First-principles data

RbK₂GeSe₃ (C2/m, no. 12) | r2SCAN+rVV10 | electron effective mass: 0.71 m_0
Ag$_{2}$RhV$_{2}$S$_{6}$ (P$\bar{1}$) | r2SCAN | electron effective mass: 3.90 m_0
CsTiO6I (P312) | PBEsol | electron effective mass: 0.77 m_0
Pb$_{3}$MgTa$_{2}$O$_{9}$ (P$\bar{3}$m1) | r2SCAN | electron effective mass: 0.31 m_0
C15H12AuNO2 (P-1) | r2SCAN+rVV10 | electron effective mass: 1.70 m_0
K3NbO2SeS (Cmm2) | PBEsol | electron effective mass: 1.39 m_0
Be$_{2}$HgZnTeSe$_{3}$ (Cm), +1.6% biaxial strain in the (001) plane, other dimensions held | PBEsol | electron effective mass: 0.09 m_0
Al$_{3}$In$_{2}$N$_{5}$ (Immm), on the lattice of Sc3In2N5 | PBEsol | electron effective mass: 0.12 m_0
In$_{2}$SBr (C2/m) | r2SCAN+rVV10 | electron effective mass: 0.39 m_0
SrBi$_{2}$In$_{2}$O$_{7}$ (R32) | r2SCAN | electron effective mass: 1.15 m_0
W$_{3}$MoS$_{8}$ (Imm2) | LDA (remark: doubtful) | electron effective mass: 0.58 m_0
BaPd(SO$_{4}$)$_{2}$ (C2/m) | r2SCAN | electron effective mass: 2.80 m_0
ZnAl$_{2}$Se$_{2}$S$_{2}$ (C2) | r2SCAN | electron effective mass: 0.31 m_0
Ba$_{2}$CaB$_{2}$O$_{6}$ (R$\bar{3}$m) | r2SCAN | electron effective mass: 0.53 m_0
CsNaMgTe2 (C2/m) | r2SCAN+rVV10 | electron effective mass: 0.27 m_0
ZrSi$_{2}$O$_{6}$ (C222), at 5 GPa | r2SCAN | electron effective mass: 0.58 m_0
imiterite Ag$_{2}$HgS$_{2}$ | r2SCAN | electron effective mass: 0.19 m_0
As$_{2}$O$_{3}$ (R3m), -3% uniaxial strain along [1-100], other dimensions held | HSE06+D3 | electron effective mass: 1.26 m_0
TlAuBr$_{2}$ (C2/m) | r2SCAN+rVV10 | electron effective mass: 0.60 m_0
Al2S3 (Cm), on the lattice of Ga2S3 | r2SCAN | electron effective mass: 0.48 m_0
RbNbF5 (C2/c) | r2SCAN | electron effective mass: 5.30 m_0
Na6O(AsO4)I (F-43m) | r2SCAN | electron effective mass: 0.40 m_0
Ca(HSeO$_{3}$)$_{2}$·H$_{2}$O (P$\bar{1}$) | r2SCAN | electron effective mass: 1.70 m_0
TlBr (Cmcm) | r2SCAN+rVV10 | electron effective mass: 0.30 m_0 [experiment: TlBr (cubic, Pm-3m): electron mass 0.5 m_e (polaron)]